Calculated properties

formula	space group	method	Reuss bulk modulus at 300 K by a learned potential [GPa]
Ti<sub>2</sub>S	Pnnm	a learned potential, Reuss's bound at 300 K, on a structure that the potential relaxed and DFT didn't	145.9